Computed values

Formula; Theory; Remark; Result
amorphous Si0.8Ta0.2O2.1 on 4H-SiC; r2SCAN with hybrid band edges; a learned potential made the glass; hole barrier from 4H-SiC into Si0.8Ta0.2O2.1 3.19 eV
film of Y0.8In0.2O1.5 on 4H-SiC; r2SCAN with hybrid band edges; a learned potential made the glass; hole barrier from 4H-SiC into Y0.8In0.2O1.5 2.31 eV
ZrC(100)/single-layer Bi2Te3 junction; r2SCAN+rVV10 with HSE06 band edges; this method failed a lab check: a barrier's change between two contacts, against spectra; Schottky barrier Φp 1.39 eV
La3Pt on an Al2O3 substrate; r2SCAN with HSE06 band edges; "a learned potential made the glass; doubtful"; Schottky barrier Φp 4.957 eV